Calculated properties

compound; space group; functional; result
MgAg4Cd3; Im-3m; r²SCAN; "volume of the unit cell 297.6 Å³; number of atoms in the cell 16"
N2RuZr; No. 166; SevenNet-0+D3(BJ) (machine-learned potential); "unit cell volume (hexagonal axes) 127.2 Å³; number of formula units Z 3; volume per atom 10.60 Å³"
PdTe (palladium monotelluride); No. 63; SOGGA; "unit-cell volume 165.6 Å³; number of atoms in the cell 8; volume per atom 20.70 Å³"
TaVC; P3m1; r²SCAN; unit cell volume (3 atoms) 37.08 Å³